| compound | space group | case | method | remark | result |
|---|---|---|---|---|---|
| 4H-SiC/amorphous Zr0.7Nb0.3O2.15 interface | - | - | dielectric-dependent PBE0 | a learned potential made the glass | calculated band gap of the dielectric 5.053 eV |
| Y8Sn5P | I-4 | - | r²SCAN | - | shortest Y–P bond length 2.88 angstrom; shortest Y–Sn bond length 3.04 angstrom |
| Cu2MgCr4S8 | R-3m | - | r2SCAN shifted to the HSE06 gap | - | calculated onset–gap separation (E_onset − E_gap) 0.69 eV; E_onset (direct absorption, α = 10/μm) 2.21 eV; direct absorption coefficient at 589 nm 6.4 per μm; ideal solar conversion efficiency of a 0.5 micron thick PV cell without phonon-assisted absorption 14.3 % |
| BaCu2S2(001) with a MoSi2(110) overlayer | - | - | r2SCAN+rVV10 | - | minimum distance across the interface d_min 2.22 angstrom; interfacial dipole shift -0.69 eV |
| TlBiBr4 | C2/c | - | r2SCAN+rVV10 | - | mean atomic volume 37.3 A^3/atom |
| NaLi2VS2Se2 | Cmm2 | - | r²SCAN | - | average distance from Na to its 4 nearest neighbors 2.857 angstrom |
| Ca3Au2In3 | P-62m | - | r²SCAN | - | interband contribution to ε2 at 0.5 eV 103; interband contribution to ε2 at 0.75 eV 49; interband contribution to ε2 at 1 eV 32; interband contribution to ε2 at 1.25 eV 19; interband contribution to ε2 at 1.5 eV 20; interband contribution to ε2 at 2 eV 13 |
| CoTi2O5 | C2/c | - | r2SCAN+U | - | magnetic moment 0.00 μB per atom |
| SrCa(CO3)2 | Pmc21 | - | r²SCAN | - | shear modulus G 30.6 GPa; elastic modulus 81.0 GPa; negative ratio of transverse to axial strain 0.32; ρ 3.34 g/cc; K 76.4 GPa; elastic anisotropy index Aᵁ 0.85 |
| NbVB3 | Cmcm | - | r²SCAN | - | 300 K resistivity of 8-nm-wide square nanowires from r2SCAN, corrected for spin-orbit interaction where applicable 23.2 uOhm cm; r2SCAN Drude scattering time τ of electrons at 300 K, including any SOC correction 12.4 fs; phonon-limited resistivity at 77 K from the Ziman formula (r2SCAN, including any spin-orbit correction) 0.93 uOhm cm; plasma frequency ωp (r²SCAN, with any spin-orbit correction) 4.84 eV; r2SCAN phonon-limited temperature coefficient of resistivity α at 300 K with any correction for spin-orbit coupling 0.467 % per K; ρ_max/ρ_min over directions (r2SCAN, SOC-corrected where applicable) 1.53 |
| C12H8Cl4N2 | C2/c | - | r2SCAN+rVV10 | - | m*_DOS (electrons) 8.2 m0; effective density of states for electrons at T = 300 K 5.9e+20 cm⁻³; spacing of the two lowest CBs 0.00 eV; mh 1.8 m0; hole DOS mass mdh 3.4 m0; effective DOS Nv (T = 300 K) 1.6e+20 cm⁻³ |
| K6TlBr8 | P-31m | - | r2SCAN+rVV10 | - | basal-plane hole effective mass 32 m0 |
| VSn2PtS8 | P2/m | uniaxial [100] strain of -3.6%, laterally clamped | vdW-DF-cx | - | magnetic moment 0.08 μB per atom |
| CsPO3 | Pnma | p-type transport | HSE06+SOC | The holes are so heavy that they may hop rather than move in bands, which the calculation assumes | maximum S²σ/τ at 300 K 8.4 ×10¹⁰ W/(m K² s); maximum S²σ/τ at 600 K 10 ×10¹⁰ W/(m K² s); maximum S²σ/τ at 900 K 9.4 ×10¹⁰ W/(m K² s) |
| C3H8CoN2O6 | P212121 | - | r2SCAN+U+rVV10 | - | TN 18 K; mean-field critical temperature 25 K; paramagnetic Curie–Weiss temperature -25 K; magnon bandwidth 4.3 meV; maximum magnon propagation speed 2.3 km/s |
| C5H6N2O5 | P-1 | external pressure of 4 GPa | vdW-DF-cx | - | calculated Eg 2.42 eV |